DFT results

Mo4CoGaSe8 in F-43m was studied in DFT-PBEsol, where its conventional cell volume equals 1101 Å³ and its number of atoms in the cell equals 56.
SnGe3C4 in Amm2 was studied in SOGGA11, where its cell volume equals 215.6 Å³, its number of formula units Z equals 2 and its volume per atom equals 13.48 Å³.
Mg2Si in Fm-3m was studied in DFT-PBEsol, where its unit cell volume equals 252.7 Å³, its number of formula units Z equals 4 and its volume per atom equals 21.06 Å³.
Li4ScPd3 in P4mm was studied in DFT-r2SCAN, where its volume of the conventional unit cell equals 124.2 Å³, its number of formula units Z equals 1 and its volume per atom equals 15.52 Å³.
MgInGaTe4 in I-4 was studied in DFT-r2SCAN, where its volume of the unit cell (14 atoms) equals 477.9 Å³.
Within DFT-r2SCAN, LiV2Os in F-43m is found to have a cell volume V of 208.0 Å³ and a number of formula units Z of 4.
Within DFT-PBE, Na2LiSb in F-43m is found to have a cell volume of 374.9 Å³, a number of formula units Z of 4 and a volume per atom of 23.43 Å³.
LaBeThN3 in P21/m was studied in DFT-r2SCAN, where its unit-cell volume equals 182.2 Å³ and its number of formula units Z equals 2.
KLaTi2O6 in Amm2 was studied in DFT-PBE, where its conventional cell volume equals 246.7 Å³, its number of atoms in the cell equals 20 and its volume per atom equals 12.33 Å³.
Within DFT-PBE, CdPbSeTe in P3m1 is found to have a cell volume V (4 atoms) of 156.7 Å³ and a volume per atom of 39.17 Å³.
Within r2SCAN+U, TiVO4 in P2/m is found to have a conventional cell volume of 135.5 Å³ and a number of formula units Z of 2.
Within r2SCAN+U, PbV2O5 in Pmmn is found to have a conventional cell volume (Z = 2) of 214.2 Å³ and a volume per atom of 13.39 Å³.
SnSi3 in Fmm2 was studied in PET-OMAD-S (machine-learned potential), where its unit-cell volume equals 391.8 Å³ and its number of formula units Z equals 4.
Within DFT-r2SCAN, HgTlN3O6 in R3 is found to have a unit cell volume (hexagonal axes) of 485.2 Å³, a number of formula units Z of 3 and a volume per atom of 14.70 Å³.
CoNb2O6 (cobalt niobate) in Pbcn was studied in r2SCAN+U, where its cell volume V (Z = 4) equals 410.4 Å³ and its volume per atom equals 11.40 Å³.
Mo2SSe2Te in P3m1 was studied in rev-vdW-DF2, where its conventional cell volume equals 125.0 Å³ and its number of atoms in the cell equals 6.
Within PET-OMAD-S+D3(BJ) (machine-learned potential), Cs6BiSb in P4/mmm is found to have a cell volume V of 341.8 Å³, a number of formula units Z of 1 and a volume per atom of 42.73 Å³.
Within DFT-PBEsol, ideal beta-cristobalite GeO2 in Fd-3m is found to have a unit-cell volume of 500.1 Å³ and a number of formula units Z of 8.
Within DFT-PBEsol, Sc3SnO in Pm-3m is found to have a volume of the conventional unit cell (5 atoms) of 85.00 Å³ and a volume per atom of 17.00 Å³.
Within DFT-PBEsol, BaB6 (barium hexaboride) in Pm-3m is found to have a unit cell volume of 76.30 Å³ and a number of atoms in the cell of 7.
Within SevenNet-0 (machine-learned potential), AuTaH6 in R-3m (remark: doubtful: it relaxed to a cell whose proportions differ from the given one's by over 8%) is found to have a unit-cell volume (hexagonal axes) of 177.1 Å³, a number of formula units Z of 3 and a volume per atom of 7.379 Å³.
Within DFT-r2SCAN, In4As2NP in Cm is found to have a volume of the conventional unit cell of 386.0 Å³, a number of atoms in the cell of 16 and a volume per atom of 24.12 Å³.
Within WC, Cs2RbRhCl6 in Fm-3m is found to have a cell volume of 1224 Å³ and a number of atoms in the cell of 40.
KCdSb in P4/nmm was studied in DFT-PBE, where its volume of the unit cell equals 196.8 Å³ and its number of formula units Z equals 2.